A15 Ti$_{3}$Ir (No. 223) by optB88-vdW => lattice constant a 4.998 Å; vs expt.: a = 5.008 Å (A15)
Ho3Cu4Sn4 (Immm) by DFT-r2SCAN => mean interband ε2 from 800 to 2500 nm 21